{"formula": "PuBe2RbCl8", "sg": "R-3, no. 148", "xc": "r2SCAN+U", "cell volume V (hexagonal axes, 36 atoms) [Å³]": 937.1, "volume per atom [Å³]": 26.03}
{"formula": "HfRhAs", "sg": "Pnma", "xc": "r²SCAN", "unit cell volume (Z = 4) [Å³]": 194.2}
{"formula": "MnGd2SbO7", "sg": "Imma, no. 74", "xc": "r2SCAN+U", "cell volume [Å³]": 549.6, "number of formula units Z": 4}
{"formula": "CaCsSbCl6", "sg": "P312, no. 149", "xc": "GGA-PBEsol", "volume of the unit cell (Z = 1) [Å³]": 321.9}
{"formula": "FeV2", "sg": "P-3m1, no. 164", "xc": "MACE-MPA-0 (machine-learned potential)", "cell volume V [Å³]": 74.14, "number of atoms in the cell": 6}
{"formula": "Ga2RhRuY", "sg": "I-4m2, no. 119", "xc": "r²SCAN", "cell volume V (10 atoms) [Å³]": 177.8}
{"formula": "Ag3YLa2Mg3", "sg": "Amm2, no. 38", "xc": "PET-OMat-S (machine-learned potential)", "volume of the unit cell (Z = 2) [Å³]": 459.6}
{"formula": "L12 AlFe3", "sg": "Pm-3m, no. 221", "xc": "GGA-PBEsol", "unit-cell volume (4 atoms) [Å³]": 46.69, "volume per atom [Å³]": 11.67}
{"formula": "VTi3C4", "sg": "Cmmm, no. 65", "xc": "GGA-PBEsol", "volume of the unit cell [Å³]": 153.9, "number of atoms in the cell": 16, "volume per atom [Å³]": 9.616}
{"formula": "PdCo2Fe2", "sg": "R3m, no. 160", "xc": "MACE-MPA-0 (machine-learned potential)", "conventional cell volume (hexagonal axes, Z = 3) [Å³]": 188.7, "volume per atom [Å³]": 12.58}
{"formula": "monoclinic BiBa2SbO6", "xc": "r²SCAN", "volume of the unit cell [Å³]": 314.6, "number of atoms in the cell": 20}
{"formula": "CuMgO2", "sg": "P2_1/m, no. 11", "xc": "r²SCAN", "unit cell volume (16 atoms) [Å³]": 157.3}
{"formula": "NbTa5As2P4", "sg": "Cm, no. 8", "xc": "MACE-MPA-0 (machine-learned potential)", "volume of the unit cell (24 atoms) [Å³]": 387.4}
{"formula": "C28H20N2O2S2", "sg": "P21/c", "xc": "PET-MAD-S 1.6+D3(BJ) (machine-learned potential)", "unit cell volume [Å³]": 1072, "number of atoms in the cell": 108, "volume per atom [Å³]": 9.930}
{"formula": "Hg3Sb2O2F12", "sg": "R-3m, no. 166", "xc": "r2SCAN+rVV10", "unit cell volume (hexagonal axes) [Å³]": 1012, "number of atoms in the cell": 57}
{"formula": "NiMn2Cs3F9", "sg": "R-3m, no. 166", "xc": "PBE+U", "unit cell volume (hexagonal axes, 45 atoms) [Å³]": 824.8}
{"formula": "InPdCa", "sg": "Pnma, no. 62", "xc": "r²SCAN", "unit cell volume (12 atoms) [Å³]": 271.4}
{"formula": "ScLaO3", "sg": "P2/c, no. 13", "xc": "SevenNet-0 (machine-learned potential)", "cell volume V (20 atoms) [Å³]": 277.1}
{"formula": "AgNaTe", "sg": "Pnma, no. 62", "xc": "r²SCAN", "cell volume [Å³]": 302.6, "number of atoms in the cell": 12, "volume per atom [Å³]": 25.22}
{"formula": "Mn2CoS6", "sg": "C2/m", "xc": "rVV10", "conventional cell volume (18 atoms) [Å³]": 319.1, "volume per atom [Å³]": 17.73}
{"formula": "TiMnF6", "sg": "P-1, no. 2", "xc": "GGA-PBEsol", "unit-cell volume [Å³]": 116.3, "number of formula units Z": 1, "volume per atom [Å³]": 14.54}
{"formula": "BeGeAs2", "sg": "R3m, no. 160", "xc": "PET-MAD-S 1.6 (machine-learned potential)", "volume of the conventional unit cell (hexagonal axes) [Å³]": 239.7, "number of formula units Z": 3, "volume per atom [Å³]": 19.97}
{"formula": "AlHf3N", "sg": "Cmcm, no. 63", "xc": "r²SCAN", "cell volume V [Å³]": 332.4, "number of formula units Z": 4}
{"formula": "Al3CoZr2", "sg": "R-3m, no. 166", "xc": "r²SCAN", "cell volume (hexagonal axes) [Å³]": 300.6, "number of atoms in the cell": 18}
{"formula": "hcp Ir", "sg": "P63/mmc", "xc": "r²SCAN", "volume of the unit cell [Å³]": 28.72, "number of atoms in the cell": 2}
{"formula": "CrLi4F6", "sg": "P2_1/c, no. 14", "xc": "r2SCAN+U", "unit cell volume [Å³]": 213.2, "number of atoms in the cell": 22}
{"formula": "PtBi2", "sg": "Pnnm", "xc": "SevenNet-l3i5 (machine-learned potential)", "volume of the unit cell (Z = 2) [Å³]": 165.1}
{"formula": "GaInAg4", "sg": "C2/m, no. 12", "xc": "r²SCAN", "cell volume [Å³]": 223.6, "number of formula units Z": 2}
{"formula": "BeNa2F4", "sg": "P2_1/c, no. 14", "xc": "r²SCAN", "conventional cell volume (Z = 4) [Å³]": 308.8, "volume per atom [Å³]": 11.03}
{"formula": "PbBaH6", "sg": "R-3m, no. 166", "xc": "SevenNet-0 (machine-learned potential)", "unit cell volume (hexagonal axes, 24 atoms) [Å³]": 331.2, "volume per atom [Å³]": 13.80}
{"formula": "Be2CdMgTe4", "sg": "I-42m, no. 121", "xc": "r2SCAN+rVV10", "unit cell volume [Å³]": 445.1, "number of formula units Z": 2}
{"formula": "ZnMgSSe", "sg": "Pmm2, no. 25", "xc": "r²SCAN", "cell volume V (4 atoms) [Å³]": 90.78}